Simulation summary

SrMgTiO4 in P4/nbm; r2SCAN meta-GGA; volume of the unit cell (Z = 2) 219.1 Å³